DFT results

Within PBE, ZrHfPbSrO6 [R3m, no. 160] is found to have a volume of the conventional unit cell (hexagonal axes) of 438.5 Å³ and a number of atoms in the cell of 30.
Within PBE, Ag4Sc3Mg [Im-3m, no. 229] is found to have a volume of the conventional unit cell (Z = 2) of 319.6 Å³.
Ta2Mg2O7 [P-1, no. 2] was studied in r²SCAN, where its cell volume (11 atoms) equals 138.7 Å³ and its volume per atom equals 12.61 Å³.
Ge5C [P-3m1, no. 164] was studied in GFN1-xTB (tight binding), where its unit-cell volume (Z = 2) equals 246.5 Å³.